Calculated properties

With r²SCAN, we obtain for Hf4ON in P21/c a total magnetic moment of 0.00 μB/formula unit. Calculations on TiMoB$_{4}$ in Immm with r²SCAN yield a total magnetic moment of 0.00 μB/formula unit. Calculations on inverse perovskite Ti$_{3}$AlN with r²SCAN yield a net magnetic moment of 0.00 μB per formula unit. Calculations on LiZn$_{2}$Ga in Fm$\bar{3}$m with r²SCAN yield a magnetic moment per formula unit of 0.00 μB. With r²SCAN, we obtain for KLi3Hg2 in P6/mmm a net magnetic moment of 0.00 μB per formula unit. Calculations on Cs$_{2}$LiAlAs$_{2}$ in Ibam with optB86b-vdW yield a total magnetic moment per formula unit of 0.00 μ_B. Calculations on Lu$_{7}$Bi$_{8}$ZrO$_{32}$ in I222 with B3LYP yield a magnetic moment per formula unit of 0.00 μB. Calculations on Fe3Co4Ga in Im-3m with r²SCAN yield a net magnetic moment of 14.89 μB per formula unit. With r²SCAN, we obtain for HgBiSb in P3m1 a net moment of 0.00 μB/formula unit. With r²SCAN, we obtain for Ni$_{2}$RhCu$_{5}$ in Pbam a magnetic moment of 0.00 μB per formula unit. Calculations on V$_{3}$Co$_{2}$Ni$_{2}$C$_{7}$ in Cmcm with GGA-PBE yield a magnetic moment of 0.00 μB/formula unit. With TPSS, we obtain for BaMnZnF6 in P312 a magnetic moment per formula unit of 5.00 μB. Calculations on Hf4AsTe7 in P3m1 with r²SCAN yield a net magnetic moment of 0.00 μB per formula unit. Calculations on RhCoNiAl3 in Immm with DFT-LDA yield a total magnetic moment per formula unit of 0.01 μB. With r²SCAN, we obtain for Mn$_{2}$PtAl in Cmcm a magnetic moment per formula unit of 0.00 μB. With HSE, we obtain for Mg$_{3}$N$_{2}$ in Pn$\bar{3}$m a total spin moment of 0.00 μB per formula unit.